- CsKPd in Pnma: DFT-r2SCAN conventional cell volume (12 atoms) 470.3 Å³
- In2Al3As5 in R3m, #160: DFT-PBE cell volume (hexagonal axes) 773.3 Å³, number of formula units Z 3
- chalcopyrite ZnSiAs2 in I-42d, #122: DFT-r2SCAN cell volume V (Z = 4) 343.5 Å³, volume per atom 21.47 Å³
- alpha-WB: optPBE-vdW volume of the conventional unit cell (16 atoms) 169.6 Å³
- Pb2SnZrS2O4 in I4/m: DFT (LDA) conventional cell volume (20 atoms) 326.4 Å³
- ZrZnAl2 in P4/mmm, #123: DFT-r2SCAN unit cell volume (Z = 1) 66.84 Å³, volume per atom 16.71 Å³
- Mg4La4ZnCd3In4 in P-43m, #215: PET-MAD-S 1.6 (machine-learned potential) unit-cell volume 402.7 Å³, number of atoms in the cell 16, volume per atom 25.17 Å³
- AuGaTe2 in I-42d, #122: DFT-r2SCAN conventional cell volume (16 atoms) 481.4 Å³
- ilmenite-type MgGeO3 in R-3: DFT-r2SCAN cell volume (hexagonal axes) 290.9 Å³, number of atoms in the cell 30, volume per atom 9.695 Å³
- ScGe in Cmcm: DFT-PBEsol unit cell volume 150.9 Å³, number of atoms in the cell 8
- MgZnO2 in P3m1, #156: DFT (LDA) unit cell volume 45.39 Å³, number of atoms in the cell 4
- MgY2O4 in I4/mmm, #139: DFT-PBEsol unit cell volume (14 atoms) 165.0 Å³
- CuScS2 in I-42d, #122: PET-OMAD-S (machine-learned potential) unit cell volume 323.4 Å³, number of formula units Z 4
- Pt4Au in C2/m: DFT-PBEsol cell volume V (Z = 2) 154.3 Å³
- SnMoO4 in P213, #198: r2SCAN+rVV10 unit cell volume 373.4 Å³, number of atoms in the cell 24, volume per atom 15.56 Å³
- In3SbAs2 in Imm2, #44: PET-OMat-S (machine-learned potential) unit cell volume 382.1 Å³, number of atoms in the cell 12
- In2GaSb3 in Cc, #9: PET-OMAD-S (machine-learned potential) cell volume 778.4 Å³, number of formula units Z 4, volume per atom 32.43 Å³
- Tl2SeO3 in P63, #173: r2SCAN+rVV10 unit cell volume (12 atoms) 239.8 Å³
- LuTaN2 in P63/mmc, #194: TM volume of the conventional unit cell (8 atoms) 92.28 Å³, volume per atom 11.54 Å³
- PtCu3 in P63/mmc: vdW-DF2 unit cell volume 114.5 Å³, number of atoms in the cell 8, volume per atom 14.31 Å³
- CoPtSi4 in P4/mmm: DFT-PBEsol cell volume (Z = 1) 84.48 Å³, volume per atom 14.08 Å³
- Mn8V3CrIr4 in Pm-3m: DFT-r2SCAN (remark: doubtful) cell volume V 222.3 Å³, number of atoms in the cell 16, volume per atom 13.89 Å³
- CaMgSi in Pnma, #62: DFT-PBEsol volume of the conventional unit cell 267.6 Å³, number of formula units Z 4
- Mo2CP in P63/mmc, #194: DFT-HSE06 unit cell volume (8 atoms) 99.41 Å³